Within r²SCAN+rVV10, HgReCl₆ in P312, No. 149 is found to have a formation energy from the elements of -0.89 eV/atom.